DFT results

| crystal | symmetry | system | theory | remark | result | experiment |
|---|---|---|---|---|---|---|
| RuI3 | R-3 | - | r2SCAN+rVV10 | - | distance to the convex hull 0.0 meV atom⁻¹; cohesive energy 2.91 eV/atom; density of states at the Fermi energy 0.68 per eV per atom; Sommerfeld constant without mass enhancement 6.40 mJ/(mol K²); D_calc 6.13 g/cc; DFT+SOC formation energy -0.136 eV/atom | RuI3 (hexagonal, P63/mcm): density = 6 g/cm³ (298 K); RuI3 (phase not stated): formation enthalpy = -65.7 kJ/mol, or -0.17 eV/atom (298 K) |
| Ca2RhCu | P21/m | - | r2SCAN | - | distance to the convex hull 35 meV atom⁻¹; cohesive energy 3.65 eV/atom; density of states at the Fermi energy 0.39 per eV per atom; Sommerfeld constant without mass enhancement 3.64 mJ/(mol K²); D_calc 4.50 g/cc | - |
| orthorhombic MgNi₂O₃(O₂) | Cmcm | - | r2SCAN+U | - | distance to the convex hull 188 meV atom⁻¹; density of states at the Fermi energy 0.14 per eV per atom; Sommerfeld constant without mass enhancement 2.56 mJ/(mol K²); D_calc 3.49 g/cc | - |
| tetragonal SrCuGaSi₂ | I-4m2 | - | r2SCAN | - | distance to the convex hull 50 meV atom⁻¹; cohesive energy 3.92 eV/atom; density of states at the Fermi energy 0.16 per eV per atom; Sommerfeld constant without mass enhancement 1.85 mJ/(mol K²); D_calc 4.99 g/cc | - |
| monoclinic YSc₃Zr₂N₆ | C2/m | - | r2SCAN | - | distance to the convex hull 35 meV atom⁻¹; cohesive energy 6.76 eV/atom; density of states at the Fermi energy 0.20 per eV per atom; Sommerfeld constant without mass enhancement 5.5 mJ/(mol K²); D_calc 5.61 g/cc | - |
| orthorhombic Sc₅InGa₆ | Immm | - | r2SCAN | - | distance to the convex hull 110 meV atom⁻¹; cohesive energy 3.84 eV/atom; density of states at the Fermi energy 0.42 per eV per atom; Sommerfeld constant without mass enhancement 11.9 mJ/(mol K²); D_calc 5.55 g/cc | - |
| amorphous Al–Hf–La–O–N (29 at.% Al, 7.4 at.% Hf, 6.9 at.% La, 32.9 at.% O and 23.8 at.% N) | - | - | r2SCAN+rVV10 | a learned potential made the glass | lattice vibrational entropy at 300 K 1.98 k_B per atom; E_ZPE 81.1 meV atom⁻¹ | - |
| monoclinic Pd₂Se₃ | C2/m | - | r2SCAN | - | distance to the convex hull 111 meV atom⁻¹; cohesive energy 3.40 eV/atom; density of states at the Fermi energy 0.34 per eV per atom; Sommerfeld constant without mass enhancement 3.95 mJ/(mol K²); D_calc 7.11 g/cc | - |
| tetragonal Co₃Al₂ | P4/mmm | +0.5% equibiaxial strain in (001) | PBEsol+DMFT | - | Sommerfeld coefficient 35.565 mJ/(mol K²) | - |
| tetragonal CoPt₆In | P4/mmm | +1% equibiaxial strain in (001) | PBEsol+DMFT | not the ground state | Sommerfeld coefficient 79.208 mJ/(mol K²) | - |
| cubic BaSnO₃ | - | - | r2SCAN, quasi-harmonic to first order, at constant pressure, with the electrons' part, if any | - | heat capacity at constant pressure at 300 K (r2SCAN) 105.0 J/(mol K) | - |
| tetragonal ScHfSn | P4/nmm | - | r2SCAN | - | distance to the convex hull 6 meV atom⁻¹; cohesive energy 5.11 eV/atom; density of states at the Fermi energy 0.52 per eV per atom; Sommerfeld constant without mass enhancement 3.66 mJ/(mol K²); D_calc 8.12 g/cc; DFT+SOC formation energy -0.558 eV/atom | - |
| cubic Pd₂ZnIn | Fm-3m | - | r2SCAN | - | distance to the convex hull 27 meV atom⁻¹; cohesive energy 3.58 eV/atom; density of states at the Fermi energy 0.34 per eV per atom; Sommerfeld constant without mass enhancement 3.20 mJ/(mol K²); D_calc 10.36 g/cc | - |
| hexagonal ZrTiN₂ | P-6m2 | - | PET-OMAD-S (machine-learned potential) | - | entropy (298.15 K) 65.16 J/(mol K) | - |
| hexagonal Sc₃Zr₃IrTe₂ | P-62m | - | r2SCAN | - | distance to the convex hull 21 meV atom⁻¹; cohesive energy 5.39 eV/atom; density of states at the Fermi energy 0.68 per eV per atom; Sommerfeld constant without mass enhancement 14.49 mJ/(mol K²); D_calc 7.15 g/cc; DFT+SOC formation energy -0.851 eV/atom | - |
| cubic Laves phase ZrW₂ | - | - | r2SCAN | - | Cv (T = 50 K) 18.9 J/(mol K); Cv (T = 100 K) 48.9 J/(mol K); Cv (T = 200 K) 66.6 J/(mol K); Cv (T = 298 K) 71.1 J/(mol K); Cv (T = 600 K) 73.8 J/(mol K); Cv (T = 1000 K) 74.4 J/(mol K) | - |
| orthorhombic BaZn₂Al₅ | Immm | - | r2SCAN | - | distance to the convex hull 33 meV atom⁻¹; cohesive energy 3.04 eV/atom; density of states at the Fermi energy 0.24 per eV per atom; Sommerfeld constant without mass enhancement 4.56 mJ/(mol K²); D_calc 4.19 g/cc | - |
| Sr3Mg9Zn2 | Immm | - | r2SCAN | - | distance to the convex hull 83 meV atom⁻¹; cohesive energy 1.73 eV/atom; density of states at the Fermi energy 0.55 per eV per atom; Sommerfeld constant without mass enhancement 18.2 mJ/(mol K²); D_calc 2.63 g/cc | - |
| tetragonal NbNi₉Sb₂ | P4/mmm | - | r2SCAN | - | distance to the convex hull 35 meV atom⁻¹; cohesive energy 4.59 eV/atom; density of states at the Fermi energy 0.47 per eV per atom; Sommerfeld constant without mass enhancement 13.4 mJ/(mol K²); D_calc 9.61 g/cc; DFT+SOC formation energy -0.141 eV/atom | - |
| Cu₃Sn with Bi substituted for 5 of the 10 Sn atoms | - | - | r2SCAN | it fails the test of stability | volumetric change from elements to compound -9.45 %; enthalpy of formation 0.0999 eV/atom; energy above competing phases 0.1129 eV/atom | - |
| SrPdAs | P63/mmc | - | r2SCAN | - | S_vib(50 K) 18.9 J/(mol K); S_vib(100 K) 51.6 J/(mol K); S_vib(200 K) 96.6 J/(mol K); S_vib(298 K) 125.1 J/(mol K); S_vib(600 K) 176.4 J/(mol K); S_vib(1000 K) 214.5 J/(mol K) | - |
| TiAlCoCu2 | Cmcm | - | PBEsol+DMFT | - | Sommerfeld coefficient 11.330 mJ/(mol K²) | - |
| tetragonal V₆MoFe | P4/mmm | - | r2SCAN | - | distance to the convex hull 32 meV atom⁻¹; cohesive energy 4.84 eV/atom; density of states at the Fermi energy 0.99 per eV per atom; Sommerfeld constant without mass enhancement 18.64 mJ/(mol K²); D_calc 7.18 g/cc | - |
| hexagonal YCuZn₄ | P-6m2 | element: Zn | r2SCAN, harmonic | - | upper edge divided by lower edge of the lowest-frequency gap in the r2SCAN phonon spectrum (set to 1 without a gap) 1; zero-point energy E_ZP from r2SCAN phonons 26.7 meV atom⁻¹; harmonic vibrational entropy at 298 K from r2SCAN 218.4 J/(mol K); r2SCAN Zn-projected mean phonon frequency ⟨ω⟩ 149 cm⁻¹; ⟨F⟩_Zn (r²SCAN) 97 N/m; RMS displacement of Zn along one axis at 0 K (r2SCAN) 0.0451 angstrom | - |